DFT results

Compound  Symmetry  System  Method  Result
orthorhombic Sr2CuO3  Immm  (001) in-plane biaxial strain of +2.4%, no out-of-plane cell relaxation  PBEsol+DMFT  Sommerfeld parameter γ 2.586 mJ/(mol K²)
tetragonal Sr2AgAu4Ge3  P-4m2  -  r²SCAN  hull distance 19 meV/atom; E_coh per atom 3.67 eV atom⁻¹; Fermi-level density of states 0.34 per eV per atom; Sommerfeld parameter γ from the bare DOS at EF 7.9 mJ/(mol K²); calculated density 9.81 g/cc; E_form (SOC) -0.504 eV atom⁻¹
Y3Pd3Ga2  Cmcm  -  r²SCAN  hull distance 57 meV/atom; E_coh per atom 4.67 eV atom⁻¹; Fermi-level density of states 0.73 per eV per atom; Sommerfeld parameter γ from the bare DOS at EF 13.84 mJ/(mol K²); calculated density 7.33 g/cc
Ca2IrPd3Sn4  P-4m2  -  r²SCAN  hull distance 36 meV/atom; E_coh per atom 4.30 eV atom⁻¹; Fermi-level density of states 0.42 per eV per atom; Sommerfeld parameter γ from the bare DOS at EF 9.9 mJ/(mol K²); calculated density 8.10 g/cc; E_form (SOC) -0.633 eV atom⁻¹
monoclinic La3RhSn3  C2/m  -  r²SCAN  hull distance 33 meV/atom; E_coh per atom 4.75 eV atom⁻¹; Fermi-level density of states 0.60 per eV per atom; Sommerfeld parameter γ from the bare DOS at EF 9.94 mJ/(mol K²); calculated density 7.24 g/cc; E_form (SOC) -0.896 eV atom⁻¹
NbTaGe  I4/mmm  -  PBEsol+DMFT  Sommerfeld parameter γ 4.134 mJ/(mol K²)
tetragonal Sc4Ir2Pd  I4/mmm  -  r2SCAN, quasi-harmonic to first order, at constant pressure, with the electrons' part, if any  CP (r²SCAN, T = 300 K) 170.1 J/(mol K)
cubic Ni8N  Fm-3m  -  r²SCAN  hull distance 79 meV/atom; E_coh per atom 4.59 eV atom⁻¹; Fermi-level density of states 1.18 per eV per atom; Sommerfeld parameter γ from the bare DOS at EF 25.11 mJ/(mol K²); calculated density 8.80 g/cc
trigonal Pd7Pt4Cu  P-3m1  -  r²SCAN  hull distance 23 meV/atom; E_coh per atom 4.65 eV atom⁻¹; Fermi-level density of states 1.51 per eV per atom; Sommerfeld parameter γ from the bare DOS at EF 42.6 mJ/(mol K²); calculated density 14.86 g/cc; E_form (SOC) -0.037 eV atom⁻¹
orthorhombic ScB12C2  Imma  -  r²SCAN  hull distance 5 meV/atom; E_coh per atom 6.50 eV atom⁻¹; Fermi-level density of states 0.07 per eV per atom; Sommerfeld parameter γ from the bare DOS at EF 2.4 mJ/(mol K²); calculated density 3.02 g/cc
monoclinic Sc8ZnC4  C2/m  -  r²SCAN  hull distance 72 meV/atom; E_coh per atom 5.44 eV atom⁻¹; Fermi-level density of states 0.49 per eV per atom; Sommerfeld parameter γ from the bare DOS at EF 14.9 mJ/(mol K²); calculated density 3.54 g/cc
Ni2GeO4  Fd-3m  -  r2SCAN, quasi-harmonic to first order, at constant pressure, with the electrons' part, if any  CP (r²SCAN, T = 300 K) 131.6 J/(mol K)